DFT results

NaPaSe2S [Cmcm]
functional: r2SCAN+rVV10
main component Vzz of the EFG tensor at Se: 1.22 ×10²¹ V/m²
Se quadrupolar asymmetry parameter ηQ: 0.99
main component Vzz of the EFG tensor at S: -0.87 ×10²¹ V/m²
S quadrupolar asymmetry parameter ηQ: 0.75
magnitude of e²qQ/h at the S site: 1.45 MHz
highest nuclear quadrupole resonance frequency of sulfur: 0.792 MHz

DyCu₄Au [F-43m, no. 216]
functional: r²SCAN
main component Vzz of the EFG tensor at Dy: 0.00 ×10²¹ V/m²
main component Vzz of the EFG tensor at Cu: -3.76 ×10²¹ V/m²
Cu quadrupolar asymmetry parameter ηQ: 0.00
magnitude of e²qQ/h at the Cu site: 20.0 MHz
highest nuclear quadrupole resonance frequency of copper: 10.0 MHz
main component Vzz of the EFG tensor at Au: 0.00 ×10²¹ V/m²

CsGaSnS4 [P21/m]
functional: r2SCAN+rVV10
main component Vzz of the EFG tensor at Cs: 3.10 ×10²¹ V/m²
Cs quadrupolar asymmetry parameter ηQ: 0.42
magnitude of e²qQ/h at the Cs site: 0.257 MHz
highest nuclear quadrupole resonance frequency of cesium: 0.054 MHz
main component Vzz of the EFG tensor at Ga: -2.58 ×10²¹ V/m²
Ga quadrupolar asymmetry parameter ηQ: 0.75

PrAgSn [P6₃mc, no. 186]
functional: r²SCAN
main component Vzz of the EFG tensor at Ag: 4.78 ×10²¹ V/m²
Ag quadrupolar asymmetry parameter ηQ: 0.00
main component Vzz of the EFG tensor at Sn: 5.54 ×10²¹ V/m²
Sn quadrupolar asymmetry parameter ηQ: 0.00

Li₄Be₃(AsO₄)₃Cl [P-43n, no. 218]
functional: r²SCAN
main component Vzz of the EFG tensor at Li: 0.00 ×10²¹ V/m²
main component Vzz of the EFG tensor at Be: -0.02 ×10²¹ V/m²
Be quadrupolar asymmetry parameter ηQ: 0.00
magnitude of e²qQ/h at the Be site: 0.026 MHz
highest nuclear quadrupole resonance frequency of beryllium: 0.013 MHz
main component Vzz of the EFG tensor at As: -0.60 ×10²¹ V/m²

Ba₈NiAu₂Zn [P2/m, no. 10]
functional: r²SCAN
main component Vzz of the EFG tensor at Ni: -1.74 ×10²¹ V/m²
magnitude of e²qQ/h at the Ni site: 6.82 MHz
highest nuclear quadrupole resonance frequency of nickel: 3.42 MHz
main component Vzz of the EFG tensor at Zn: 1.98 ×10²¹ V/m²

AgCuPuO₅ [C2/c, no. 15]
functional: r2SCAN+U
main component Vzz of the EFG tensor at Ag: 11.6 ×10²¹ V/m²
Ag quadrupolar asymmetry parameter ηQ: 0.78
main component Vzz of the EFG tensor at Cu: -15.3 ×10²¹ V/m²
Cu quadrupolar asymmetry parameter ηQ: 0.04
magnitude of e²qQ/h at the Cu site: 81.4 MHz
highest nuclear quadrupole resonance frequency of copper: 40.7 MHz

CaNi₂Al₅ [Immm, no. 71]
functional: r²SCAN
main component Vzz of the EFG tensor at Ca: 2.89 ×10²¹ V/m²
Ca quadrupolar asymmetry parameter ηQ: 0.16
magnitude of e²qQ/h at the Ca site: 2.85 MHz
highest nuclear quadrupole resonance frequency of calcium: 0.609 MHz
main component Vzz of the EFG tensor at Ni: 1.16 ×10²¹ V/m²
Ni quadrupolar asymmetry parameter ηQ: 0.04

MnFeNi4 [C2/m]
functional: r²SCAN
main component Vzz of the EFG tensor at Mn: -0.34 ×10²¹ V/m²
Mn quadrupolar asymmetry parameter ηQ: 0.16
magnitude of e²qQ/h at the Mn site: 2.68 MHz
highest nuclear quadrupole resonance frequency of manganese: 0.800 MHz
main component Vzz of the EFG tensor at Fe: -1.53 ×10²¹ V/m²
Fe quadrupolar asymmetry parameter ηQ: 0.54

Ca2NbPt3Ge4 [P-4m2]
functional: r²SCAN
main component Vzz of the EFG tensor at Ca: 0.90 ×10²¹ V/m²
Ca quadrupolar asymmetry parameter ηQ: 0.60
magnitude of e²qQ/h at the Ca site: 0.887 MHz
highest nuclear quadrupole resonance frequency of calcium: 0.183 MHz
main component Vzz of the EFG tensor at Nb: 1.69 ×10²¹ V/m²
Nb quadrupolar asymmetry parameter ηQ: 0.00

Y₈MgS₄ [I4/m, no. 87]
functional: r2SCAN+rVV10
main component Vzz of the EFG tensor at Mg: -0.34 ×10²¹ V/m²
Mg quadrupolar asymmetry parameter ηQ: 0.00
magnitude of e²qQ/h at the Mg site: 1.62 MHz
highest nuclear quadrupole resonance frequency of magnesium: 0.487 MHz
main component Vzz of the EFG tensor at S: 0.67 ×10²¹ V/m²
S quadrupolar asymmetry parameter ηQ: 0.14

GdErH₂Br₄ [P-6m2, no. 187]
functional: r2SCAN+rVV10
main component Vzz of the EFG tensor at Gd: 9.34 ×10²¹ V/m²
Gd quadrupolar asymmetry parameter ηQ: 0.00
magnitude of e²qQ/h at the Gd site: 287 MHz
highest nuclear quadrupole resonance frequency of gadolinium: 143 MHz

Nb₃PoCl₇ [P6₃mc, no. 186]
functional: r2SCAN+rVV10
main component Vzz of the EFG tensor at Nb: -7.87 ×10²¹ V/m²
Nb quadrupolar asymmetry parameter ηQ: 0.20
magnitude of e²qQ/h at the Nb site: 60.9 MHz
highest nuclear quadrupole resonance frequency of niobium: 10.1 MHz
main component Vzz of the EFG tensor at Po: 8.90 ×10²¹ V/m²
Po quadrupolar asymmetry parameter ηQ: 0.00

Li₂AgBrCl₂ [Cmc2₁, no. 36]
functional: r²SCAN
main component Vzz of the EFG tensor at Br: -6.77 ×10²¹ V/m²
Br quadrupolar asymmetry parameter ηQ: 0.49
magnitude of e²qQ/h at the Br site: 50.5 MHz
highest nuclear quadrupole resonance frequency of bromine: 26.2 MHz
main component Vzz of the EFG tensor at Cl: 3.37 ×10²¹ V/m²
Cl quadrupolar asymmetry parameter ηQ: 0.00

Li₂AuCd₂ [C2/m, no. 12]
functional: r²SCAN
main component Vzz of the EFG tensor at Li: -0.06 ×10²¹ V/m²
magnitude of e²qQ/h at the Li site: 0.058 MHz
highest nuclear quadrupole resonance frequency of lithium: 0.029 MHz
main component Vzz of the EFG tensor at Cd: 1.57 ×10²¹ V/m²
Cd quadrupolar asymmetry parameter ηQ: 0.05

DyCr₂Si₂ [I4/mmm, no. 139]
functional: r²SCAN
main component Vzz of the EFG tensor at Cr: 2.06 ×10²¹ V/m²
Cr quadrupolar asymmetry parameter ηQ: 0.00
magnitude of e²qQ/h at the Cr site: 7.47 MHz
highest nuclear quadrupole resonance frequency of chromium: 3.73 MHz
main component Vzz of the EFG tensor at Si: 1.86 ×10²¹ V/m²
Si quadrupolar asymmetry parameter ηQ: 0.00